r²SCAN predicts that SrRuSbO6 in P312 has an elastic stiffness constant C11 of 227 GPa, an elastic stiffness constant C12 of 113 GPa, an elastic stiffness constant C13 of 59.7 GPa, an elastic stiffness constant C33 of 107 GPa, an elastic stiffness constant C44 of 42.3 GPa and an elastic stiffness constant C15 of -15.4 GPa.
r²SCAN+rVV10 gives BaCaLa2Te4 in P2/m an elastic stiffness constant C46 of 19.2 GPa.
r²SCAN gives MnFeRuGa in Cm an elastic stiffness constant C46 of -36.0 GPa.
r²SCAN+U gives La2CoSnO6 in P21/c an elastic stiffness constant C44 of 84.3 GPa, an elastic stiffness constant C55 of 67.0 GPa, an elastic stiffness constant C66 of 58.7 GPa, an elastic stiffness constant C15 of 1.2 GPa, an elastic stiffness constant C25 of -1.9 GPa and an elastic stiffness constant C35 of -0.2 GPa.
r²SCAN predicts that Ca2AlGe in Amm2 has an elastic stiffness constant C11 of 110 GPa, an elastic stiffness constant C12 of 20.7 GPa, an elastic stiffness constant C13 of 23.7 GPa, an elastic stiffness constant C22 of 80.8 GPa, an elastic stiffness constant C23 of 21.2 GPa and an elastic stiffness constant C33 of 90.2 GPa.
r²SCAN+rVV10 gives zirconium trisulfide (ZrS3) in P21/m an elastic stiffness constant C44 of 19.9 GPa, an elastic stiffness constant C55 of 10.7 GPa, an elastic stiffness constant C66 of 33.0 GPa, an elastic stiffness constant C15 of -0.2 GPa, an elastic stiffness constant C25 of 0.7 GPa and an elastic stiffness constant C35 of 1.9 GPa.
r²SCAN gives Ca2MgIr4Sn3 in P-4m2 an elastic stiffness constant C11 of 143 GPa, an elastic stiffness constant C12 of 79.3 GPa, an elastic stiffness constant C13 of 111 GPa, an elastic stiffness constant C33 of 172 GPa, an elastic stiffness constant C44 of 25.3 GPa and an elastic stiffness constant C66 of 48.1 GPa.
r²SCAN predicts that LaAgAl5 in P4/mmm has an elastic stiffness constant C11 of 145 GPa, an elastic stiffness constant C12 of 15.6 GPa, an elastic stiffness constant C13 of 43.3 GPa, an elastic stiffness constant C33 of 144 GPa, an elastic stiffness constant C44 of 36.1 GPa and an elastic stiffness constant C66 of 41.7 GPa.
r²SCAN predicts that YbAg in Pm-3m has an elastic stiffness constant C11 of 73.5 GPa, an elastic stiffness constant C12 of 43.3 GPa and an elastic stiffness constant C44 of 29.8 GPa.
r²SCAN+U gives Cr2(PO4)Br in P21/c an elastic stiffness constant C11 of 196 GPa, an elastic stiffness constant C12 of 44.0 GPa, an elastic stiffness constant C13 of 38.0 GPa, an elastic stiffness constant C22 of 151 GPa, an elastic stiffness constant C23 of 10.2 GPa and an elastic stiffness constant C33 of 130 GPa.
r²SCAN predicts that Sc3Zr3IrTe2 in P-62m has an elastic stiffness constant C11 of 162 GPa, an elastic stiffness constant C12 of 86.7 GPa, an elastic stiffness constant C13 of 58.6 GPa, an elastic stiffness constant C33 of 151 GPa and an elastic stiffness constant C44 of 64.1 GPa.
r²SCAN+rVV10 gives silver nitrite (AgNO2) in Imm2 (remark: elastically unstable) an elastic stiffness constant C44 of 15.8 GPa, an elastic stiffness constant C55 of -1.5 GPa and an elastic stiffness constant C66 of -2.2 GPa.
r²SCAN predicts that Ni3Pt2 in R-3m has an elastic stiffness constant C11 of 396 GPa, an elastic stiffness constant C12 of 161 GPa, an elastic stiffness constant C13 of 131 GPa, an elastic stiffness constant C33 of 372 GPa, an elastic stiffness constant C44 of 91.2 GPa and an elastic stiffness constant C14 of -29.3 GPa.
r²SCAN+rVV10 predicts that ZrNiBi in Pmma (remark: elastically unstable) has an elastic stiffness constant C44 of -2.0 GPa, an elastic stiffness constant C55 of 20.8 GPa and an elastic stiffness constant C66 of 32.9 GPa.
r²SCAN gives tau-manganese aluminum in P4/mmm an elastic stiffness constant C11 of 230 GPa, an elastic stiffness constant C12 of 21.6 GPa, an elastic stiffness constant C13 of 67.4 GPa, an elastic stiffness constant C33 of 119 GPa, an elastic stiffness constant C44 of 123 GPa and an elastic stiffness constant C66 of 72.9 GPa.
r²SCAN predicts that Mg3Ga2Al in Ibam has an elastic stiffness constant C44 of 32.2 GPa, an elastic stiffness constant C55 of 23.0 GPa and an elastic stiffness constant C66 of 36.8 GPa.
r²SCAN gives Mn2TiGa in Fm-3m an elastic stiffness constant C11 of 124 GPa, an elastic stiffness constant C12 of 66.7 GPa and an elastic stiffness constant C44 of 90.8 GPa.
r²SCAN+rVV10 predicts that Ag2CrTe4 in Imma has an elastic stiffness constant C44 of 8.4 GPa, an elastic stiffness constant C55 of 11.0 GPa and an elastic stiffness constant C66 of 8.1 GPa.
r²SCAN gives Ca3Ir4Si4 in I-43m an elastic stiffness constant C11 of 233 GPa, an elastic stiffness constant C12 of 101 GPa and an elastic stiffness constant C44 of 55.6 GPa.
r²SCAN predicts that MgNi3Zn4 in P4/mmm has an elastic stiffness constant C11 of 168 GPa, an elastic stiffness constant C12 of 94.1 GPa, an elastic stiffness constant C13 of 116 GPa, an elastic stiffness constant C33 of 141 GPa, an elastic stiffness constant C44 of 87.7 GPa and an elastic stiffness constant C66 of 64.6 GPa.
r²SCAN predicts that Ag6SbF12 in R-3 has an elastic stiffness constant C11 of 57.9 GPa, an elastic stiffness constant C12 of 48.6 GPa, an elastic stiffness constant C13 of 36.4 GPa, an elastic stiffness constant C33 of 56.3 GPa, an elastic stiffness constant C44 of 2.4 GPa and an elastic stiffness constant C14 of 0.3 GPa.
r²SCAN gives Mg2ScNbN4 in P2/m an elastic stiffness constant C11 of 377 GPa, an elastic stiffness constant C12 of 89.6 GPa, an elastic stiffness constant C13 of 81.8 GPa, an elastic stiffness constant C22 of 461 GPa, an elastic stiffness constant C23 of 78.0 GPa and an elastic stiffness constant C33 of 455 GPa.
r²SCAN+rVV10 gives Co(C4H6N8)(N3)2 in P-1 an elastic stiffness constant C11 of 99.4 GPa, an elastic stiffness constant C12 of 3.0 GPa, an elastic stiffness constant C13 of 4.9 GPa, an elastic stiffness constant C22 of 49.6 GPa, an elastic stiffness constant C23 of 37.8 GPa and an elastic stiffness constant C33 of 50.6 GPa.
r²SCAN+rVV10 predicts that Tl3Ba2US6 in C2/m has an elastic stiffness constant C11 of 71.4 GPa, an elastic stiffness constant C12 of 24.3 GPa, an elastic stiffness constant C13 of 27.0 GPa, an elastic stiffness constant C22 of 60.2 GPa, an elastic stiffness constant C23 of 20.2 GPa and an elastic stiffness constant C33 of 47.8 GPa.
r²SCAN predicts that Sc3RhO in Cmcm has an elastic stiffness constant C11 of 170 GPa, an elastic stiffness constant C12 of 104 GPa, an elastic stiffness constant C13 of 81.5 GPa, an elastic stiffness constant C22 of 182 GPa, an elastic stiffness constant C23 of 112 GPa and an elastic stiffness constant C33 of 186 GPa.
r²SCAN predicts that Mn3Co in I4/mmm has an elastic stiffness constant C11 of 202 GPa, an elastic stiffness constant C12 of 28.7 GPa, an elastic stiffness constant C13 of 82.5 GPa, an elastic stiffness constant C33 of 153 GPa, an elastic stiffness constant C44 of 122 GPa and an elastic stiffness constant C66 of 56.1 GPa.
r²SCAN predicts that lanthanum diphosphide (LaP2) in Cc has an elastic stiffness constant C11 of 120 GPa, an elastic stiffness constant C12 of 46.8 GPa, an elastic stiffness constant C13 of 43.9 GPa, an elastic stiffness constant C22 of 122 GPa, an elastic stiffness constant C23 of 41.3 GPa and an elastic stiffness constant C33 of 130 GPa.
r²SCAN predicts that HfTa2 in P63/mmc has an elastic stiffness constant C11 of 207 GPa, an elastic stiffness constant C12 of 150 GPa, an elastic stiffness constant C13 of 129 GPa, an elastic stiffness constant C33 of 236 GPa and an elastic stiffness constant C44 of 25.5 GPa.
r²SCAN+rVV10 predicts that LaSc2Te4 in Cmcm has an elastic stiffness constant C44 of 16.5 GPa, an elastic stiffness constant C55 of 33.6 GPa and an elastic stiffness constant C66 of 43.2 GPa.
r²SCAN gives Au5Ga in P21/m (remark: elastically unstable) an elastic stiffness constant C44 of 9.6 GPa, an elastic stiffness constant C55 of 9.6 GPa, an elastic stiffness constant C66 of 9.1 GPa, an elastic stiffness constant C15 of 6.5 GPa, an elastic stiffness constant C25 of 0.2 GPa and an elastic stiffness constant C35 of 3.0 GPa.
r²SCAN gives Y2Sc3Sn4 in P21/c an elastic stiffness constant C46 of 4.8 GPa.
r²SCAN predicts that SrPdZrS3 in P21/m has an elastic stiffness constant C46 of 3.6 GPa.